Calculated properties

| Crystal | Space group | Functional | Remark | Result |
|---|---|---|---|---|
| monoclinic C3HfN3Ti5 | Cm | DFT (PBEsol) | - | unit cell volume 240.2 Å³; number of atoms in the cell 24 |
| trigonal CGe2Si3 | P3m1 | DFT (PBEsol) | - | unit cell volume (6 atoms) 104.8 Å³ |
| NaClF2 | P63/mmc | DFT-LDA | - | unit cell volume 124.4 Å³; number of formula units Z 2 |
| V5Pt3 | P-4m2 | DFT (r2SCAN) | - | unit cell volume (8 atoms) 112.0 Å³ |
| triclinic In2S2SeTeZn | P1 | DFT (PBEsol) | - | unit cell volume 185.1 Å³; number of formula units Z 1; volume per atom 26.44 Å³ |
| tetragonal terbium tetraboride | P4/mbm | DFT (r2SCAN) | - | unit cell volume (20 atoms) 203.4 Å³; volume per atom 10.17 Å³ |
| Ba4TiN4 | P-1 | r2SCANh | - | unit cell volume 381.6 Å³; number of atoms in the cell 18 |
| orthorhombic PtSi | Pnma | HISS | - | unit cell volume (Z = 4) 118.0 Å³ |
| C14H9ClN2O2S | P-1 | r2SCAN+rVV10 | - | unit cell volume (Z = 2) 605.5 Å³ |
| cubic Ir2Zr | Fd-3m | DFT (PBEsol) | - | unit cell volume (Z = 8) 397.1 Å³ |
| tetragonal F6KV2 | P4/mmm | r2SCAN+U | - | unit cell volume (9 atoms) 128.8 Å³ |
| monoclinic GdLaO2 | C2/m | DFT (r2SCAN) | - | unit cell volume 127.5 Å³; number of atoms in the cell 8; volume per atom 15.93 Å³ |
| NbRuIn2Sn3 | Fmm2 | DFT (r2SCAN) | - | unit cell volume (Z = 40) 6261 Å³; volume per atom 22.36 Å³ |
| tetragonal Al8Fe4U | I4/mmm | DFT (r2SCAN) | doubtful: the cell isn't fully relaxed | unit cell volume (26 atoms) 379.6 Å³ |
| trigonal AsB4NP2 | P3m1 | DFT (r2SCAN) | - | unit cell volume 86.18 Å³; number of formula units Z 1 |
| B19 MoRh | Pmma | DFT (r2SCAN) | - | unit cell volume 58.12 Å³; number of formula units Z 2 |